Calculations on a vacancy on the oxygen sublattice in BaSr3O4 (barium strontium oxide) (Cmmm, no. 65) (site 4h at 0.26 0 0.5) with r²SCAN with HSE06 band edges (remark: further charges may be stable) yield an emission width at 300 K (hole capture at charge +1) of 0.49 eV.
With r2SCAN, we obtain for AcN4PZn2 (I-42m, no. 121) a field gradient Vzz (Zn) of 8.13 ×10²¹ V/m², a field gradient's asymmetry (Zn) of 0.00, a quadrupole coupling size (Zn) of 24.0 MHz, a highest NQR line (Zn) of 7.19 MHz, a field gradient Vzz (Ac) of 14.2 ×10²¹ V/m² and a field gradient's asymmetry (Ac) of 0.00.
With r2SCAN, we obtain for PaRuP (protactinium ruthenium phosphide) (P-6m2, no. 187) a formation energy of -1.1 eV per atom.
Calculations on the neutral oxygen interstitial in Ag3PSe4 (P-43n, no. 218) (32-atom cell, from the pure elements) with HSE06 (remark: doubtful: it includes the strain energy of another functional's geometry) yield a formation energy of 2.4 eV.
Calculations on AgFeF4 (silver iron fluoride) (Cmcm, no. 63) with r²SCAN+U yield a formation energy of -2.2 eV per atom.
With r2SCAN, we obtain for intermetallic Zr6CoBi2 (P-62m, no. 189) a volume of 22 Å³ per atom.
Calculations on H5NCl2 (Imm2) (at 8 GPa) with PBEsol+D3(BJ) yield a volume of 10 Å³ per atom.
Calculations on orthorhombic MgGeN2 (Pna21) with r2SCAN yield a volume of 12 Å³ per atom.
With r²SCAN+U, we obtain for NaCuScCl6 (sodium copper scandium chloride) (C2, no. 5) a magnetic moment of 0.0 μB per atom.
Calculations on Ca2AlWO6 (P21/c) with r²SCAN+U yield a magnetic moment of 0.1 μB per atom.
With DD-RSH-CAM, we obtain for the titanium self-interstitial in Ca2Ti3O8 (calcium titanium oxide) (C2/m, no. 12) a transition level above valence band (+4/+3) of 3.90 eV and a transition level below conduction band (+4/+3) of 1.95 eV.
With r2SCAN, we obtain for ν-DyBO3 (P-1) (at 300 K) a median free path (heat carriers) of 21 nm, a median speed (heat carriers) of 2.8 km/s and a median lifetime (heat carriers) of 6.5 ps.
With r2SCAN, we obtain for Sc3Ni4P4 (scandium nickel phosphide) (Immm, no. 71) a mean Bader basin volume (Sc) of 10.0 Å³, a mean Bader basin volume (Ni) of 11.6 Å³ and a mean Bader basin volume (P) of 17.6 Å³.
With r²SCAN+rVV10 with HSE06 band edges, we obtain for RhTe2/ZrS3 monolayer (remark: this method failed a lab check: a barrier's change between two contacts, against spectra) an electron barrier of 0.555 eV and a hole barrier of 1.47 eV.
With HSE06, we obtain for Ge3Na3O14Si2Ta (P1, no. 1) a calculated band gap of 5.7 eV.
With HSE06, we obtain for a vacancy on the molybdenum sublattice in 2H-molybdenum(IV) selenide (P63/mmc, no. 194) an emission width at 300 K (electron capture at charge 0) of 0.19 eV.
Calculations on amorphous Al69La31 oxide with r²SCAN+rVV10 (remark: a learned potential made the glass) yield a density of 4.315 g/cm³, a Young's modulus of 107.966 GPa, a mean coordination of the cations of 5.171, a mean bond length of 2.095 Å and a formation energy of -3.405 eV/atom.
With r2SCAN, we obtain for Ag2CuN4O12 (P-1, no. 2) a magnetisation of 0.049 T.
With r²SCAN+rVV10, we obtain for intermetallic Na3Sr2YbBi3 (Amm2, no. 38) a reflectance (450 nm) of 45 %, a reflectance (550 nm) of 42 %, a reflectance (633 nm) of 37 % and a reflectance (650 nm) of 36 %.
With r2SCAN, we obtain for Ag2Cs2SeTe (P-6m2, no. 187) a lowest optical phonon at the zone centre (negative if imaginary) of 37.19 cm⁻¹.
With r2SCAN, we obtain for La3BeScS7 (lanthanum beryllium scandium sulfide) (P63, no. 173) a calculated band gap of 1.3 eV.
Calculations on a (001)-oriented surface of vanadium(III) oxide bromide (VOBr) (Pmmn, no. 59) with r²SCAN+rVV10 yield a surface energy of 0.1 J/m².
With r2SCAN, we obtain for ZnTa2O6 (Imm2) an elastic constant (C11) of 406 GPa, an elastic constant (C12) of 48.8 GPa, an elastic constant (C13) of 177 GPa, an elastic constant (C22) of 417 GPa, an elastic constant (C23) of 82.4 GPa and an elastic constant (C33) of 296 GPa.
Calculations on BF5Pd (C2/c, no. 15) with r²SCAN+rVV10 yield an electron density of states mass of 24 m_e, an effective density of conduction states at 300 K of 3e+21 per cm³, a distance to the next conduction band of 0.37 eV, a hole mass of 21 m_e, a hole density of states mass of 27 m_e and an effective density of valence states at 300 K of 3.5e+21 per cm³.